At the r²SCAN level, CeVAsO (P4/nmm) shows a number of electrons in occupied 4s states per As atom of 1.5, a centroid of the occupied As 4s PDOS (EF = 0) of -11.33 eV, a number of electrons in occupied 4p states per As atom of 3.8, a centroid of the occupied As 4p PDOS (EF = 0) of -3.33 eV, a number of electrons in occupied 2p states per O atom of 4.6 and a centroid of the occupied O 2p PDOS (EF = 0) of -4.78 eV.